triclinic potassium molybdenum chloride (KMoCl4) (P-1, no. 2) / r2SCAN+rVV10 / net magnetic moment: 3.0 μB per formula unit